Crystal & Space group & Theory & Bulk modulus [GPa] \\
\hline
Ga$_{3}$Ir$_{4}$Cs & P4/mmm, tetragonal & r2SCAN+rVV10 & 49 \\